First-principles data

1. W$_{2}$C(101) [Pbcn]/La$_{2}$O$_{2}$S(0001) [P-3m1] junction: r2SCAN+rVV10 (remark: this method failed a lab check: work of separation) work of separation W$_{sep}$ 2.07 J/m2
2. Zr$_{3}$GeO$_{8}$(001) [I-42m]/SrSe(100) [Fm-3m] junction: r2SCAN+rVV10 work of separation W$_{sep}$ 0.55 J/m2, minimum interfacial distance 2.52 Å, interface dipole potential 0.82 eV
3. Fm-3m YP(100) on Fm-3m BaO(100): r2SCAN+rVV10 (remark: this method failed a lab check: work of separation) work of separation W$_{sep}$ 1.15 J/m2
4. F-43m CuBr(100) on P-3m1 SrMg2Bi2(0001): r2SCAN+rVV10 work of separation W$_{sep}$ 0.738 J/m2, minimum interfacial distance 2.57 Å, interface dipole potential 0.911 eV